Formula  Space group  Case  Method  Remark  Lattice thermal conductivity along the a axis within a single 100 nm grain [W/(m K)]  Intragranular κ_lat along the b axis (grain size 100 nm) [W/(m K)]  κL along c in a single 100 nm grain [W/(m K)]
ordered W₀.₇₅Mo₀.₂₅Se₀.₅S₁.₅  P3m1  300 K  r²SCAN+rVV10  -  38  38  0.28
matlockite-type ClFSr  -  600 K  DFT (r2SCAN)  -  1.7  1.7  0.98
Ba2TiSe4  P21/m  at 300 K  r²SCAN+rVV10  -  0.62  0.71  0.75
alpha-H₂Mg  -  300 K  DFT (r2SCAN)  -  20  20  30
Cr2SiO4  Fddd  at 300 K  r²SCAN+U  -  9.2  3.9  13
MgNb4O10  P1  at 600 K  DFT (r2SCAN)  -  2.7  2.9  2.4
CuKSe  P6₃/mmc  300 K  DFT (r2SCAN)  -  2.5  2.5  1.1
BaO₃Pd₂  I4₁/amd  300 K  DFT (r2SCAN)  -  3.0  3.0  2.1
O₃SiV  C2/c  300 K  r²SCAN+U  -  9.9  8.4  14
AlMnS₇Y₃  P6₃  300 K  DFT (r2SCAN)  -  1.2  1.2  1.8
Ba₃O₉PtRuY  C2/m  300 K  DFT (r2SCAN)  -  1.7  1.7  1.4
BaMgS₂  Pmmn  300 K  r²SCAN+rVV10  -  2.4  3.6  1.3
ClFeO  Pmmn  600 K  r²SCAN+U+rVV10  -  4.8  4.2  0.47
Cu3VTe2Se2  Cmm2  at 300 K  DFT (r2SCAN)  -  3.4  3.1  2.9
Al₂GeTe  I-42d  600 K  r²SCAN+rVV10  -  4.9  4.9  4.7
Mn₃SbTe₃  P6₃/m  300 K  r²SCAN+rVV10  metallic, and in good metals electrons carry most of the heat; the lattice part leaves out scattering by electrons, so may be too high  0.65  0.65  1.5